Computed values

trigonal Ba<sub>2</sub>AlCr<sub>2</sub>F<sub>11</sub> (space group P3<sub>2</sub>, no. 145) by r2SCAN+U => F 2p orbital occupancy per atom 5.7, VBM-referenced center of mass of the occupied F 2p partial DOS -5.56 eV
PdGeS3 (space group Cmc21), sheet, 1 layer by r2SCAN+rVV10 => energy of cleavage 0.26 J m⁻²
orthorhombic NbPt<sub>2</sub>Cu (space group Pmmn, no. 59) by DFT-r2SCAN => real dielectric function ε<sub>1</sub>(633 nm) 10, Im(ε) at 633 nm 28
NiNF (space group P-3m1) by r2SCAN+rVV10 => average spin moment per Ni atom including induced moments 1 μB
monoclinic Ca<sub>4</sub>SiN<sub>4</sub> (space group P2<sub>1</sub>/c, no. 14), Sm<sub>Ca</sub> defect, lattice site 4e (0.05, 0.08, 0.38), growth environment where the defect forms most readily by r2SCAN with HSE06 band edges => formation energy ΔE<sub>f</sub> with the Fermi level at the center of the bandgap -0.31 eV
tetragonal K<sub>4</sub>W<sub>2</sub>OCl<sub>10</sub> (space group I4/mmm, no. 139) by r2SCAN+U+rVV10 => bulk-to-shear modulus ratio 1.85, v<sub>l</sub> 3.18 km/s, transverse wave speed c<sub>T</sub> 1.78 km/s, mean sound velocity v<sub>m</sub> 1.98 km/s, Debye characteristic temperature 200 K, theoretical minimum κ<sub>L</sub> 0.43 W/m·K
cubic AlLa (space group Pm-3m, no. 221) by AM05 => volume 26.4 Å³ per atom
tetragonal TlNbO<sub>3</sub> (space group P4mm, no. 99) by r2SCAN+rVV10 => volumetric mass density 7.52 g/cc, E<sub>hull</sub> (compound itself excluded from the hull) 45 meV atom⁻¹, cohesive energy (E<sub>coh</sub>) 5.83 eV/atom
Cs2Zn3PuF12 (space group R-3m) by DFT-r2SCAN => Pu local moment 3.54 μB
rhombohedral SrCaNF (space group R3m, no. 160), Co<sub>Ca</sub> defect by r2SCAN with HSE06 band edges => unpaired electron count at charge +3 2, unpaired electron count at charge +2 3, unpaired electron count at charge +1 4, unpaired electron count at charge 0 3, unpaired electron count at charge -1 2
hexagonal WMoTe<sub>2</sub>Se<sub>2</sub> (space group P-6m2, no. 187), H<sub>i</sub> defect, at the defect's most favorable μ limit by r2SCAN+rVV10 with HSE06 band edges => formation energy ΔE<sub>f</sub> with the Fermi level at the center of the bandgap 0.82 eV
tetragonal NaSr<sub>3</sub>Ti<sub>2</sub>V<sub>2</sub>N<sub>8</sub> (space group P4mm, no. 99) by DFT-r2SCAN => total magnetic moment per atom 0.00 μB per atom